Formula, Symmetry, System, Method, Remark, Result
chalcopyrite CuGaSe2, "I-42d, no. 122", "temperature: 300, mass of: Se, mass: 127.6", "Boltzmann equation in r2SCAN, with Se's mass set to 127.6", -, "wave-like tunneling fraction of the lattice thermal conductivity at 300 K from the Boltzmann transport equation in r2SCAN with the mass of one element altered 1.37 %; Γ_4ph/Γ_total of heat-carrying phonons at 300 K (r2SCAN, BTE, mass of one element changed) 17.7 %; phonon MFP at 50% κL accumulation at 300 K from the r2SCAN BTE with the atomic mass of one element modified 133.8 nm; lattice thermal conductivity along the a axis at 300 K from the Boltzmann transport equation in r2SCAN with the atomic mass of one element changed 9.01 W m-1 K-1; phonon thermal conductivity along the b axis at T = 300 K from r²SCAN Boltzmann transport calculations with the mass of one atomic species modified 9.01 W m-1 K-1; κL along c at 300 K (r2SCAN BTE, mass of one atomic species changed) 9.48 W m-1 K-1"
CrO(AsO4), P21/c, -, r2SCAN+U+rVV10, -, 3d orbital population per Cr atom (occupied states) 3.9; normalized first moment of the occupied Cr 3d projected density of states about the VBM -3.94 eV; 4s orbital population per As atom (occupied states) 0.5; normalized first moment of the occupied As 4s projected density of states about the VBM -8.99 eV; 4p orbital population per As atom (occupied states) 1.1; normalized first moment of the occupied As 4p projected density of states about the VBM -5.19 eV
Pd3AuSb, "C2/c, no. 15", -, r²SCAN, -, Im ε_inter at ħω = 3 eV 10; Im ε_inter at ħω = 5 eV 7.1
La3PO3, "C2/m, no. 12", -, r²SCAN, -, mean atoms-in-molecules (AIM) basin volume for La 20.7 Å3; mean atoms-in-molecules (AIM) basin volume for P 35.5 Å3; mean atoms-in-molecules (AIM) basin volume for O 15.8 Å3
Nb2NiAs, P21/m, -, r²SCAN, -, D_calc 8.63 g cm⁻³; energy relative to competing phases 5 meV per atom; crystal binding energy relative to isolated atoms 5.64 eV atom⁻¹; DOS at the Fermi level 0.58 per eV per atom
YRhSb, "Pnma, no. 62", -, r²SCAN, -, intensity reflection coefficient at 450 nm 41 %; intensity reflection coefficient at 550 nm 40 %; intensity reflection coefficient at 633 nm 41 %; intensity reflection coefficient at 650 nm 41 %
SrBiO3, R3, -, r²SCAN, signs depend on the cell's orientation, EO coefficient r41 3.47 pm/V; EO coefficient r33 2.84 pm/V; EO coefficient r51 -1.91 pm/V; EO coefficient r22 -0.68 pm/V; EO coefficient r11 -0.66 pm/V; EO coefficient r13 -0.66 pm/V
YSe3O9, "Cc, no. 9", -, r²SCAN, -, EFG Vzz (Y) 4.05 ×10²¹ V/m²; asymmetry parameter of the electric field gradient at Y 0.24
LaAl6, "P4/nbm, no. 125", -, r²SCAN, -, intensity reflection coefficient at 450 nm 73 %; intensity reflection coefficient at 550 nm 65 %; intensity reflection coefficient at 633 nm 63 %; intensity reflection coefficient at 650 nm 63 %
ZnFe(PO4)2, "P2_1/m, no. 11", -, r2SCAN+U, -, first moment of the normalized zinc partial phonon density of states 170 1/cm; first moment of the normalized iron partial phonon density of states 233 1/cm; first moment of the normalized phosphorus partial phonon density of states 573 1/cm; first moment of the normalized oxygen partial phonon density of states 489 1/cm
famatinite (Cu3SbS4), -, conduction electrons, HSE06 with spin–orbit coupling, -, thermoelectric power at 600 K and a carrier density of 1e+18 cm⁻³ -236 uV/K; thermoelectric power at 600 K and a carrier density of 1e+19 cm⁻³ -331 uV/K; thermoelectric power at 600 K and a carrier density of 1e+20 cm⁻³ -166 uV/K; thermoelectric power at 600 K and a carrier density of 1e+21 cm⁻³ -57 uV/K
AgCuCdSiTe4, "I-4, no. 82", "P_Si defect, at the chemical potential limit most favorable to the defect", r2SCAN+rVV10 with HSE06 band edges, -, defect formation energy at the valence band maximum (q = +1) 0.91 eV; defect formation energy at the valence band maximum (q = 0) 1.49 eV; defect formation energy at the valence band maximum (q = -1) 2.45 eV
BeGeAsP, "I2_12_12_1, no. 24", -, r²SCAN, -, powder SHG coefficient 33.8 pm/V; maximum SHG coefficient d for parallel pump and harmonic polarizations 46.1 pm/V; Miller coefficient 0.042 pm/V
Sr4BiTe2Br, "I4/mmm, no. 139", "(100) surface, film thickness 6.6 Å", HSE, -, surface energy σ 0.29 J m⁻²
Y4IrTe3, "Cmmm, no. 65", -, r2SCAN+rVV10, -, B0 64 GPa
Rb3AcBi2S6, "C2/m, no. 12", -, HSE, -, computed minimum direct band gap 3.01 eV; computed band gap including spin-orbit coupling 2.34 eV; computed Eg^dir (with SOC) 2.34 eV